First-principles data

PdSe₂ (palladium diselenide) (space group P2₁/c) by r²SCAN+rVV10 -> layer thickness between outermost atomic planes 1.52 Å, centre-to-centre layer separation in the crystal 3.91 Å, minimum interlayer atom–atom distance 3.32 Å
SnGeTe₂ (space group R3m) by r²SCAN+rVV10 -> layer thickness between outermost atomic planes 5.47 Å, lattice strain on going from bulk to free-standing monolayer -1.6 %, centre-to-centre layer separation in the crystal 8.24 Å, minimum interlayer atom–atom distance 3.77 Å
PtTi2Te6 (space group P-31m) by r²SCAN+rVV10 -> layer thickness between outermost atomic planes 3.35 Å, lattice strain on going from bulk to free-standing monolayer -0.4 %, centre-to-centre layer separation in the crystal 6.78 Å, minimum interlayer atom–atom distance 4.07 Å
Ru₂TeSe₃ (space group Pm) by r²SCAN+rVV10 -> layer thickness between outermost atomic planes 3.30 Å, lattice strain on going from bulk to free-standing monolayer -1.1 %, centre-to-centre layer separation in the crystal 5.85 Å, minimum interlayer atom–atom distance 3.34 Å
SrAl2Br8 (space group P2/c) by r²SCAN+rVV10 -> layer thickness between outermost atomic planes 5.30 Å, centre-to-centre layer separation in the crystal 7.16 Å, minimum interlayer atom–atom distance 3.88 Å